Computed values

formula & space group & functional & cell volume V (Z = 1) [Å³] \\
\hline
trigonal Ge$_2$Al$_2$Te$_5$ & #164 & rev-vdW-DF2 & 244.5 \\